Simulation summary

| crystal | symmetry | case | functional | remark | net magnetic moment μ [μB per atom] |
|---|---|---|---|---|---|
| MnRuPt6 | C2/m | - | r2SCAN | - | 0.0 |
| Sc2VC2 | P-3m1 | - | r2SCAN | - | 0.0 |
| FeI4 | I-42m | - | r2SCAN+D3(BJ) | - | 0.8 |
| Sr3PbS | Cmcm | - | r2SCAN | the magnetic order is undecided | 0.1 |
| YCoSn3 | Cmmm | - | r2SCAN | - | 0.0 |
| La6YMg2 | Fmmm | - | r2SCAN | - | 0.2 |
| CsRbMoSeS2 | C2/m | - | r2SCAN+rVV10 | - | 0.0 |
| ordered Co5Si0.5Ge0.5 | Imm2 | - | r2SCAN | - | 1.4 |
| Bi14MoO24 | P1 | - | HSE06 | - | 0.0 |
| Sm2Pd4Ga3 | Cmce | - | r2SCAN | 4f moments left out | 0.0 |
| β-HgS | F-43m | - | HSE06+D3 | - | 0.0 |
| Al3O4(OH) | C2 | - | r2SCAN | - | 0.0 |
| Sc3Te2S2 | C2/m | - | r2SCAN | - | 0.0 |
| Gd2Mn2O7 | C2/m | -3.6% [100] uniaxial strain, lateral dimensions fixed | PBEsol | - | 1.8 |
| Fe5AlMo2O12 | R3 | - | r2SCAN+U | - | 0.5 |
| Mn2W | C2/m | - | r2SCAN+SOC | - | 0.9 |